| Compound | Space group | Method | Result |
|---|---|---|---|
| In6S2OSe6 | Imm2 | DFT (PBEsol) | conventional cell volume (30 atoms) 817.1 Å³; volume per atom 27.24 Å³ |
| TiVGe | P4/nmm | HSE06 hybrid DFT | volume of the conventional unit cell (Z = 2) 88.64 Å³; volume per atom 14.77 Å³ |
| LaHfPt | P4/nmm | r2SCAN meta-GGA | unit cell volume (Z = 2) 152.6 Å³ |
| Na2LiGaI4 | I4/mmm, #139 | HISS+SOC | conventional cell volume 527.7 Å³; number of atoms in the cell 16 |
| Zn2SSe | P3m1 | r2SCAN meta-GGA | cell volume 84.56 Å³; number of atoms in the cell 4; volume per atom 21.14 Å³ |
| HfNb2Mn3 | P4/mmm | MS-PBEl | unit cell volume (Z = 1) 86.88 Å³ |
| Y7Pd2Au | Cmc21, #36 | BEEF-vdW | volume of the conventional unit cell (Z = 4) 1106 Å³ |
| TaNbC2 | P-3m1, #164 | PET-MAD-S 1.6 (machine-learned potential) | cell volume V 104.5 Å³; number of formula units Z 2; volume per atom 13.06 Å³ |
| PtCo3Si4 | R3 | GFN1-xTB (tight binding) | cell volume V (hexagonal axes) 301.8 Å³; number of atoms in the cell 24 |
| La2InSi2 | Pbam, #55 | r²SCAN+rVV10 | unit cell volume (Z = 4) 505.8 Å³ |
| YPd2Si2 | I4/mmm, #139 | r2SCAN meta-GGA | unit cell volume (10 atoms) 169.7 Å³ |
| EuSc4O6 | Cmcm, #63 | r2SCAN meta-GGA | unit cell volume 525.4 Å³; number of formula units Z 4 |